At the r²SCAN+rVV10 level, Pnma LaScO3(001) on Pnma CaZrO3(001) shows a work of separation of 2.98 J m⁻², a minimum distance across the interface d<sub>min</sub> of 2.10 Å and an interface dipole barrier of -0.0431 eV.

At the DFT (r2SCAN) level, La on Hf's site next to La on Hf's site in HfZrO4 [Pc] (an ordered alloy) (remark: the host may rearrange around La_Hf–La_Hf(0); La_Hf–La_Hf can rearrange into a lower defect) shows a metastable trap level E<sub>t</sub> − E<sub>v</sub> (+/0) of 0.00 eV and a metastable trap level E<sub>t</sub> − E<sub>v</sub> (0/−) of 0.32 eV.

According to r²SCAN+U, manganic fluoride [C2/c] has a centroid of the Mn-projected phonon DOS of 301 cm^-1 and a centroid of the F-projected phonon DOS of 291 cm^-1.

According to r²SCAN+rVV10, BaMg2BiSb [P3m1] has a high-frequency edge of the phonon DOS of 262 cm^-1, a highest zone-centre LO frequency of 256 cm^-1, a phonon band center of 133 cm^-1, a Debye temperature from the first moment of the phonon density of states of 256 K, a widest gap in the phonon density of states of 51 cm^-1 and a zero-point energy of 24.8 meV per atom.